{"formula": "RbGe3As3", "sg": "Pnma", "case": "temperature: 300, bands: hse06, carriers: holes, doping: 19", "xc": "strained cells' levels (r²SCAN, without spin-orbit coupling)", "hole deformation potential [eV]": 1.6}
{"formula": "ordered SnSe0.75S0.25", "sg": "Pm", "case": "temperature: 600, bands: hse06, carriers: holes, doping: 19", "xc": "strained cells' levels (r²SCAN, without spin-orbit coupling)", "hole deformation potential [eV]": 3.9}